First-principles data

CaIrIn4 [Pmma]; r²SCAN; volume of the conventional unit cell 279.0 Å³; number of atoms in the cell 12
SrNi3O6 [Cm]; r2SCAN+rVV10; volume of the conventional unit cell (Z = 2) 238.6 Å³